## TaPdSi in Pnma
PBEsol+DMFT results
electronic heat capacity coefficient γ: 3.837 mJ/(mol K²)

## Ti5Pd2 in I4/mmm
PBEsol+DMFT results
electronic heat capacity coefficient γ: 27.979 mJ/(mol K²)

## GaCoMg₁₄ in Amm2, orthorhombic
r²SCAN results
energy above hull: 83 meV/atom
cohesive energy: 1.93 eV/atom
states at Fermi level: 0.36 per eV per atom
unenhanced Sommerfeld coefficient: 13.6 mJ/(mol K²)
density: 2.32 g/cm³

## Mn₃As in Cmcm, orthorhombic
r²SCAN results
energy above hull: 0.0 meV/atom
cohesive energy: 3.41 eV/atom
states at Fermi level: 0.57 per eV per atom
unenhanced Sommerfeld coefficient: 5.36 mJ/(mol K²)
density: 6.51 g/cm³

## WNi3Mg2 in P4/mmm
PBEsol+DMFT results
electronic heat capacity coefficient γ: 9.498 mJ/(mol K²)

## Ga₂CaSr₂ in P4/mbm, tetragonal
r²SCAN results
energy above hull: 67 meV/atom
cohesive energy: 2.64 eV/atom
states at Fermi level: 0.89 per eV per atom
unenhanced Sommerfeld coefficient: 10.50 mJ/(mol K²)
density: 3.60 g/cm³

## InPdPt in C2/m, monoclinic
PBEsol+DMFT results
electronic heat capacity coefficient γ: 2.214 mJ/(mol K²)

## NbSiSe in P4/nmm, tetragonal
PBEsol+DMFT results
electronic heat capacity coefficient γ: 3.297 mJ/(mol K²)